First-principles data

| crystal | space group | method | result |
|---|---|---|---|
| B2CS | I-42d, no. 122 | DFT-r2SCAN | 11 component of the elastic stiffness tensor in Voigt notation 474 GPa; 12 component of the elastic stiffness tensor in Voigt notation 72.1 GPa; 13 component of the elastic stiffness tensor in Voigt notation 98.2 GPa; 33 component of the elastic stiffness tensor in Voigt notation 494 GPa; 44 component of the elastic stiffness tensor in Voigt notation 251 GPa; 66 component of the elastic stiffness tensor in Voigt notation 237 GPa |
| Fe2Pt8V | C2/m, no. 12 | DFT-r2SCAN | 46 component of the elastic stiffness tensor in Voigt notation 9.2 GPa |
| La4VOSe6 | P63mc | DFT-r2SCAN | 11 component of the elastic stiffness tensor in Voigt notation 112 GPa; 12 component of the elastic stiffness tensor in Voigt notation 54.5 GPa; 13 component of the elastic stiffness tensor in Voigt notation 44.0 GPa; 33 component of the elastic stiffness tensor in Voigt notation 123 GPa; 44 component of the elastic stiffness tensor in Voigt notation 34.3 GPa |
| Ba2MoO6Sr | P21/c, no. 14 | DFT-r2SCAN | 44 component of the elastic stiffness tensor in Voigt notation 27.9 GPa; 55 component of the elastic stiffness tensor in Voigt notation 35.3 GPa; 66 component of the elastic stiffness tensor in Voigt notation 45.7 GPa; 15 component of the elastic stiffness tensor in Voigt notation -9.2 GPa; 25 component of the elastic stiffness tensor in Voigt notation 10.6 GPa; 35 component of the elastic stiffness tensor in Voigt notation -2.9 GPa |
| CsGaHO10P3 | P2/c, no. 13 | DFT-r2SCAN | 44 component of the elastic stiffness tensor in Voigt notation 34.4 GPa; 55 component of the elastic stiffness tensor in Voigt notation 26.1 GPa; 66 component of the elastic stiffness tensor in Voigt notation 8.5 GPa; 15 component of the elastic stiffness tensor in Voigt notation -6.0 GPa; 25 component of the elastic stiffness tensor in Voigt notation 1.0 GPa; 35 component of the elastic stiffness tensor in Voigt notation -13.0 GPa |
| C10H12CdN10O12 | P-1, no. 2 | r²SCAN+rVV10 | 11 component of the elastic stiffness tensor in Voigt notation 21.0 GPa; 12 component of the elastic stiffness tensor in Voigt notation 19.4 GPa; 13 component of the elastic stiffness tensor in Voigt notation 24.8 GPa; 22 component of the elastic stiffness tensor in Voigt notation 84.5 GPa; 23 component of the elastic stiffness tensor in Voigt notation 32.6 GPa; 33 component of the elastic stiffness tensor in Voigt notation 40.7 GPa |
| Eu5O12Ru2 | C2/m, no. 12 | DFT-r2SCAN | 11 component of the elastic stiffness tensor in Voigt notation 265 GPa; 12 component of the elastic stiffness tensor in Voigt notation 84.7 GPa; 13 component of the elastic stiffness tensor in Voigt notation 110 GPa; 22 component of the elastic stiffness tensor in Voigt notation 240 GPa; 23 component of the elastic stiffness tensor in Voigt notation 99.6 GPa; 33 component of the elastic stiffness tensor in Voigt notation 218 GPa |
| C30H24N4 | P-1, no. 2 | r²SCAN+rVV10 | 11 component of the elastic stiffness tensor in Voigt notation 16.4 GPa; 12 component of the elastic stiffness tensor in Voigt notation 9.4 GPa; 13 component of the elastic stiffness tensor in Voigt notation 5.1 GPa; 22 component of the elastic stiffness tensor in Voigt notation 15.8 GPa; 23 component of the elastic stiffness tensor in Voigt notation 5.1 GPa; 33 component of the elastic stiffness tensor in Voigt notation 28.6 GPa |
| BaVS3 (barium vanadium sulfide) | Cc, no. 9 | r²SCAN and HSE06 | 11 component of the elastic stiffness tensor in Voigt notation 58.0 GPa; 12 component of the elastic stiffness tensor in Voigt notation 28.7 GPa; 13 component of the elastic stiffness tensor in Voigt notation 15.6 GPa; 22 component of the elastic stiffness tensor in Voigt notation 55.8 GPa; 23 component of the elastic stiffness tensor in Voigt notation 20.8 GPa; 33 component of the elastic stiffness tensor in Voigt notation 97.4 GPa |
| B3W2 | Imm2, no. 44 | DFT-r2SCAN | 44 component of the elastic stiffness tensor in Voigt notation 224 GPa; 55 component of the elastic stiffness tensor in Voigt notation 255 GPa; 66 component of the elastic stiffness tensor in Voigt notation 277 GPa |
| Ag10BaZn2 | Fmmm, no. 69 | DFT-r2SCAN | 11 component of the elastic stiffness tensor in Voigt notation 133 GPa; 12 component of the elastic stiffness tensor in Voigt notation 56.7 GPa; 13 component of the elastic stiffness tensor in Voigt notation 56.6 GPa; 22 component of the elastic stiffness tensor in Voigt notation 111 GPa; 23 component of the elastic stiffness tensor in Voigt notation 66.5 GPa; 33 component of the elastic stiffness tensor in Voigt notation 92.3 GPa |
| AgMo3O16P3 | P-1, no. 2 | r²SCAN+U | 44 component of the elastic stiffness tensor in Voigt notation 30.4 GPa; 55 component of the elastic stiffness tensor in Voigt notation 28.4 GPa; 66 component of the elastic stiffness tensor in Voigt notation 12.8 GPa; 14 component of the elastic stiffness tensor in Voigt notation 0.1 GPa; 15 component of the elastic stiffness tensor in Voigt notation -2.9 GPa; 16 component of the elastic stiffness tensor in Voigt notation -0.1 GPa |
| Mo2NbV6 | C2/m, no. 12 | DFT-r2SCAN | 44 component of the elastic stiffness tensor in Voigt notation 32.4 GPa; 55 component of the elastic stiffness tensor in Voigt notation 50.9 GPa; 66 component of the elastic stiffness tensor in Voigt notation 34.9 GPa; 15 component of the elastic stiffness tensor in Voigt notation 32.9 GPa; 25 component of the elastic stiffness tensor in Voigt notation 3.0 GPa; 35 component of the elastic stiffness tensor in Voigt notation -21.2 GPa |
| ZnGa2Al4 | R-3m | DFT-r2SCAN | 11 component of the elastic stiffness tensor in Voigt notation 110 GPa; 12 component of the elastic stiffness tensor in Voigt notation 63.4 GPa; 13 component of the elastic stiffness tensor in Voigt notation 67.9 GPa; 33 component of the elastic stiffness tensor in Voigt notation 111 GPa; 44 component of the elastic stiffness tensor in Voigt notation 20.3 GPa; 14 component of the elastic stiffness tensor in Voigt notation -1.6 GPa |
| Co2NbZn | P4/mmm, no. 123 | DFT-r2SCAN | 11 component of the elastic stiffness tensor in Voigt notation 242 GPa; 12 component of the elastic stiffness tensor in Voigt notation 153 GPa; 13 component of the elastic stiffness tensor in Voigt notation 120 GPa; 33 component of the elastic stiffness tensor in Voigt notation 240 GPa; 44 component of the elastic stiffness tensor in Voigt notation 91.2 GPa; 66 component of the elastic stiffness tensor in Voigt notation 119 GPa |
| Ca2H6Ru | Fm-3m, no. 225 | DFT-r2SCAN | 11 component of the elastic stiffness tensor in Voigt notation 132 GPa; 12 component of the elastic stiffness tensor in Voigt notation 25.8 GPa; 44 component of the elastic stiffness tensor in Voigt notation 40.2 GPa |
| CoGe2Ti2 | C2/m, no. 12 | DFT-r2SCAN | 44 component of the elastic stiffness tensor in Voigt notation 76.0 GPa; 55 component of the elastic stiffness tensor in Voigt notation 79.2 GPa; 66 component of the elastic stiffness tensor in Voigt notation 74.4 GPa; 15 component of the elastic stiffness tensor in Voigt notation -1.5 GPa; 25 component of the elastic stiffness tensor in Voigt notation 11.9 GPa; 35 component of the elastic stiffness tensor in Voigt notation 11.9 GPa |
| CGaTi2 | R-3m, no. 166 | DFT-r2SCAN | 11 component of the elastic stiffness tensor in Voigt notation 323 GPa; 12 component of the elastic stiffness tensor in Voigt notation 71.1 GPa; 13 component of the elastic stiffness tensor in Voigt notation 66.3 GPa; 33 component of the elastic stiffness tensor in Voigt notation 279 GPa; 44 component of the elastic stiffness tensor in Voigt notation 91.4 GPa; 14 component of the elastic stiffness tensor in Voigt notation 30.4 GPa |
| PtS4Sb | C2/m, no. 12 | r²SCAN+rVV10 | 46 component of the elastic stiffness tensor in Voigt notation 0.0 GPa |
| Hf3Fe2Pd | P4/mmm | DFT-r2SCAN | 11 component of the elastic stiffness tensor in Voigt notation 252 GPa; 12 component of the elastic stiffness tensor in Voigt notation 98.9 GPa; 13 component of the elastic stiffness tensor in Voigt notation 107 GPa; 33 component of the elastic stiffness tensor in Voigt notation 247 GPa; 44 component of the elastic stiffness tensor in Voigt notation 50.5 GPa; 66 component of the elastic stiffness tensor in Voigt notation 56.2 GPa |
| Cr3RhN | Pm-3m | DFT-r2SCAN | 11 component of the elastic stiffness tensor in Voigt notation 322 GPa; 12 component of the elastic stiffness tensor in Voigt notation 80.6 GPa; 44 component of the elastic stiffness tensor in Voigt notation 88.1 GPa |
| Ba5AuP | P21/m | r²SCAN+rVV10 | 11 component of the elastic stiffness tensor in Voigt notation 21.5 GPa; 12 component of the elastic stiffness tensor in Voigt notation 4.7 GPa; 13 component of the elastic stiffness tensor in Voigt notation 8.9 GPa; 22 component of the elastic stiffness tensor in Voigt notation 34.0 GPa; 23 component of the elastic stiffness tensor in Voigt notation 9.1 GPa; 33 component of the elastic stiffness tensor in Voigt notation 20.9 GPa |
| Ag2Al9Ba3 | Immm, no. 71 | DFT-r2SCAN | 11 component of the elastic stiffness tensor in Voigt notation 108 GPa; 12 component of the elastic stiffness tensor in Voigt notation 34.9 GPa; 13 component of the elastic stiffness tensor in Voigt notation 24.2 GPa; 22 component of the elastic stiffness tensor in Voigt notation 71.8 GPa; 23 component of the elastic stiffness tensor in Voigt notation 39.6 GPa; 33 component of the elastic stiffness tensor in Voigt notation 85.3 GPa |
| Sb3Sn3Ti10 | P-62m, no. 189 | DFT-r2SCAN | 11 component of the elastic stiffness tensor in Voigt notation 192 GPa; 12 component of the elastic stiffness tensor in Voigt notation 106 GPa; 13 component of the elastic stiffness tensor in Voigt notation 53.5 GPa; 33 component of the elastic stiffness tensor in Voigt notation 223 GPa; 44 component of the elastic stiffness tensor in Voigt notation 28.5 GPa |
| AuPd6Zn | C2/m, no. 12 | DFT-r2SCAN | 11 component of the elastic stiffness tensor in Voigt notation 234 GPa; 12 component of the elastic stiffness tensor in Voigt notation 155 GPa; 13 component of the elastic stiffness tensor in Voigt notation 128 GPa; 22 component of the elastic stiffness tensor in Voigt notation 209 GPa; 23 component of the elastic stiffness tensor in Voigt notation 161 GPa; 33 component of the elastic stiffness tensor in Voigt notation 235 GPa |
| EuNi5P3 | Cmcm | DFT-r2SCAN | 44 component of the elastic stiffness tensor in Voigt notation 58.0 GPa; 55 component of the elastic stiffness tensor in Voigt notation 88.3 GPa; 66 component of the elastic stiffness tensor in Voigt notation 74.2 GPa |
| Ag4Al2La3 | C2/m, no. 12 | DFT-r2SCAN | 46 component of the elastic stiffness tensor in Voigt notation -11.1 GPa |
| NiO9P2W | Pnma, no. 62 | r²SCAN+U | 11 component of the elastic stiffness tensor in Voigt notation 163 GPa; 12 component of the elastic stiffness tensor in Voigt notation 48.6 GPa; 13 component of the elastic stiffness tensor in Voigt notation -0.3 GPa; 22 component of the elastic stiffness tensor in Voigt notation 221 GPa; 23 component of the elastic stiffness tensor in Voigt notation -1.3 GPa; 33 component of the elastic stiffness tensor in Voigt notation 33.8 GPa |
| BiCuNiO4 | Imma, no. 74 | r²SCAN+U | 11 component of the elastic stiffness tensor in Voigt notation 174 GPa; 12 component of the elastic stiffness tensor in Voigt notation 84.4 GPa; 13 component of the elastic stiffness tensor in Voigt notation 99.7 GPa; 22 component of the elastic stiffness tensor in Voigt notation 252 GPa; 23 component of the elastic stiffness tensor in Voigt notation 108 GPa; 33 component of the elastic stiffness tensor in Voigt notation 182 GPa |
| BaCaO3Pt | C2/m, no. 12 | DFT-r2SCAN | 11 component of the elastic stiffness tensor in Voigt notation 234 GPa; 12 component of the elastic stiffness tensor in Voigt notation 63.8 GPa; 13 component of the elastic stiffness tensor in Voigt notation 66.0 GPa; 22 component of the elastic stiffness tensor in Voigt notation 305 GPa; 23 component of the elastic stiffness tensor in Voigt notation 56.9 GPa; 33 component of the elastic stiffness tensor in Voigt notation 137 GPa |
| Ge7Ni16Sc6 | Fm-3m, no. 225 | DFT-r2SCAN | 11 component of the elastic stiffness tensor in Voigt notation 264 GPa; 12 component of the elastic stiffness tensor in Voigt notation 111 GPa; 44 component of the elastic stiffness tensor in Voigt notation 76.2 GPa |
| laurionite-type lead hydroxyiodide | - | DFT-r2SCAN | 11 component of the elastic stiffness tensor in Voigt notation 35.3 GPa; 12 component of the elastic stiffness tensor in Voigt notation 16.9 GPa; 13 component of the elastic stiffness tensor in Voigt notation 16.6 GPa; 22 component of the elastic stiffness tensor in Voigt notation 52.9 GPa; 23 component of the elastic stiffness tensor in Voigt notation 15.8 GPa; 33 component of the elastic stiffness tensor in Voigt notation 39.4 GPa |